First-principles data

DFT-PBEsol run on Sr₂Cd₂SiGe (P4mm) finished: unit-cell volume (6 atoms) = 150.7 Å³
DFT-PBEsol run on KNaBi8O12I2 (Immm) finished: unit-cell volume = 1202 Å³, number of formula units Z = 2
DFT-r2SCAN run on Sr₂LaSi (Pnma) finished: unit cell volume (Z = 4) = 606.1 Å³
DFT-PBEsol run on A15 Ta3Au (Pm-3n) finished: volume of the unit cell (Z = 2) = 138.8 Å³
DFT-r2SCAN run on Hg₆TeSSe₄ (Cm) finished: cell volume V = 720.6 Å³, number of atoms in the cell = 24, volume per atom = 30.03 Å³
DFT-PBEsol run on Ba2GaTaO6 (Fm-3m) finished: cell volume (40 atoms) = 518.5 Å³
DFT-r2SCAN run on Ti₄AlBi₂ (I4/mcm) finished: cell volume V = 571.2 Å³, number of atoms in the cell = 28
AM05 run on Sr₂PdCd (P4/mmm) finished: unit-cell volume = 111.7 Å³, number of atoms in the cell = 4
DFT-PBEsol run on Si2GeSn (P2/m) finished: unit cell volume = 191.8 Å³, number of atoms in the cell = 8
r²SCAN+rVV10 run on BaAg3Bi2 (C2/m) finished: unit cell volume (Z = 4) = 653.0 Å³
DFT-r2SCAN run on CuAsTe (Pnma) finished: conventional cell volume = 296.5 Å³, number of formula units Z = 4
DFT-PBEsol run on Al2LaZn3 (P6/mmm) finished: volume of the unit cell = 109.1 Å³, number of formula units Z = 1, volume per atom = 18.19 Å³
DFT-r2SCAN run on TiV₂Ru₅Ge₂ (P4/nmm) finished: unit cell volume (20 atoms) = 270.8 Å³, volume per atom = 13.54 Å³
r²SCAN+U run on NaCuV₂Cl₆ (R3) finished: cell volume V (hexagonal axes, Z = 3) = 669.9 Å³, volume per atom = 22.33 Å³
DFT-r2SCAN run on In₃Ga₃NP₄As (P1) finished: unit cell volume = 256.7 Å³, number of formula units Z = 1, volume per atom = 21.39 Å³
HSE12s+SOC run on LiAg₂Si (Fm3̄m) finished: unit cell volume (Z = 4) = 246.5 Å³, volume per atom = 15.41 Å³
r²SCAN+rVV10 run on cesium tetrathiotungstate (Cs₂WS₄) (Cmc2₁) finished: unit cell volume = 934.4 Å³, number of formula units Z = 4
DFT-HSE06 run on IrGa₄Al (I4/mcm) finished: volume of the unit cell = 400.5 Å³, number of formula units Z = 4
PBEsol+D3(BJ) run on LaCuO₂ (P6₃/mmc) finished: volume of the unit cell (Z = 2) = 138.7 Å³, volume per atom = 17.34 Å³
r²SCAN+rVV10 run on C₁₁H₁₃N₅NiOS₄ (P2₁) finished: unit cell volume (70 atoms) = 767.2 Å³, volume per atom = 10.96 Å³
r²SCAN+rVV10 run on Cs₂RbSbCl₆ (Fm3̄m) finished: unit cell volume = 1456 Å³, number of atoms in the cell = 40
MACE-MPA-0+D3(BJ) (machine-learned potential) run on CsAuO (Cmcm) finished: volume of the unit cell (Z = 4) = 369.5 Å³
DFT-HSE06 run on ScIrCoAl (I4̄m2) finished: unit cell volume (Z = 2) = 112.1 Å³
DFT-r2SCAN run on NiBi₂ (C2/m) finished: cell volume (12 atoms) = 289.2 Å³